[LDA] Mg2Ag6Ga (No. 136): total spin moment per formula unit = 0.00 μB
[r2SCAN] MnPd6Tl (No. 107) (remark: the magnetic order is undecided): magnetic moment per formula unit = 5.10 μB
[PBEsol] Y2MnAsO8 (No. 119) (remark: other calculations of this phase find no net moment): net magnetic moment = 2.00 μB per formula unit
[r2SCAN] Be2Sn2As3P (No. 5): magnetic moment = 0.00 μB per formula unit
[SCAN] MoVSe4 (No. 187): total spin moment = 1.00 μB per formula unit
[r2SCAN] Tc4Fe2GeSb (No. 166): total spin moment per formula unit = 0.00 μB
[r²SCAN+rVV10] ZrSnSeS2 (No. 62): total spin moment = 0.00 μB per formula unit
[r2SCAN] Zn16Si7CO40 (No. 8): net moment = 0.00 μB/formula unit
[optB86b-vdW] InSbO4 (I41md): magnetic moment per formula unit = 0.00 μB
[r²SCAN+rVV10] InMo3Tc3Se8 (No. 146): M_tot = 0.00 μB per formula unit
[PBE] CsFeF3 (No. 194): net moment per formula unit = 4.0 μB
[r2SCAN] TlBaLaCuO5 (No. 5): magnetic moment = 0.00 μB per formula unit
[r2SCAN] MnFeCu2Te4 (No. 111) (remark: not the ground state): total magnetic moment = 7.11 μB per formula unit
[r²SCAN+rVV10] CsLuSnS4 (No. 11): total spin moment per formula unit = 0.00 μB
[r²SCAN+U] Rb3CoF6 (No. 12) (remark: the magnetic order is undecided): net magnetic moment = 0.00 μB/formula unit
[r2SCAN] Lu6UO12 (R-3): net moment per formula unit = 0.00 μB
[TPSS] GdNi5 (No. 191): magnetic moment = 8.49 μB per formula unit
[r2SCAN] Ta3Pt4 (No. 139): net magnetic moment = 0.00 μB per formula unit
[PBE] BaHg (Pm-3m): net magnetic moment = 0.00 μB per formula unit
[r²SCAN+rVV10] HgCd3 (No. 166): total spin moment per formula unit = 0.00 μB
[r2SCAN] natrochalcite-type RbCu2H3Se2O10: total magnetization per formula unit = 0.00 μ_B
[LAK] monoclinic MoO2 (P21/c) (remark: in its own antiferromagnetic order): total magnetization per formula unit = 0.00 μ_B
[r²SCAN+rVV10] Bi4AlB11S24 (No. 1): total magnetic moment = 0.00 μB/formula unit
[r²SCAN+rVV10] InGa3(BO3)4 (No. 15): magnetic moment = 0.00 μB per formula unit